Calculated properties

Compound & Space group & Case & Functional & Remark & Result \\
\hline
Sc2Fe3Ru & R-3m & 99Ru Mössbauer spectrum & r²SCAN & - & isomer shift against Ru metal (Ru) 0.18 mm/s; quadrupole coupling (Ru) -0.49 mm/s; field gradient Vzz (Ru) -6.36 ×10²¹ V/m²; field gradient's asymmetry (Ru) 0.00 \\
CaIn$_{2}$As$_{2}$(10$\bar{1}$4) surface & R$\bar{3}$m & top layer In, then As, from the bulk band edges & HSE06 & - & surface electron affinity 3.0 eV \\
DyGa3 & R-3m & - & r²SCAN & - & resistivity times mean free path along worst axis 27.8 ×10⁻¹⁶ Ω m² \\
LiTl$_{2}$TaS$_{4}$ & C2 & - & r2SCAN+rVV10 & - & energy above hull 52 meV/atom; cohesive energy 4.31 eV/atom; density 5.78 g/cm³; formation energy with spin-orbit coupling -0.898 eV/atom \\
Ag$_{3}$(CO$_{3}$)$_{2}$ & P$\bar{1}$ & - & r2SCAN+rVV10 & may be too low, without LO-TO splitting & highest phonon frequency 1505 cm-1 \\
Pd4Cu3Ge2 & C2/m & - & r²SCAN & - & elastic constant (C44) 64.6 GPa; elastic constant (C55) 44.3 GPa; elastic constant (C66) 76.8 GPa; elastic constant (C15) 22.4 GPa; elastic constant (C25) -15.6 GPa; elastic constant (C35) -13.8 GPa \\
FeNi$_{14}$Pd & Amm2 & - & HSE06 & - & computed band gap 0.0 eV \\
Ti3V2 & R-3m & - & r2SCAN+rVV10 & doubtful: it includes the strain energy of another functional's geometry & energy of formation 0.1 eV per atom \\
Cs(NH$_{3}$)NH$_{2}$ & Pnma & - & r²SCAN & - & mean electron mass 0.44 electron masses \\
Si (001) with a GdSi overlayer, with interfacial P & - & - & r²SCAN & - & interface energy 0.61 J/m² \\
BaNbF7 & P21/m & electrons & HSE06 + spin-orbit coupling & The electrons are so heavy that they may hop rather than move in bands, which the calculation assumes & highest power factor over relaxation time (300 K) 4.6 ×10¹⁰ W/(m K² s); highest power factor over relaxation time (600 K) 3.2 ×10¹⁰ W/(m K² s); highest power factor over relaxation time (900 K) 2.3 ×10¹⁰ W/(m K² s) \\
KLiCdS2 & P3m1 & - & r²SCAN & - & energy of formation -1.2 eV per atom \\